First-principles data

When the BiRhS (110) surface (P2₁3) (S termination above Rh) is calculated with r2SCAN, the electron work function is 4.90 eV.
When the (100) surface of L12 ZrAl3 (Pm-3m) (ending in 2 Al over ZrAl) is calculated with r2SCAN, the electron work function is 4.30 eV. Measurements on ZrAl3 (phase not stated) find a work function of 3.31 eV (1400 K, approximate).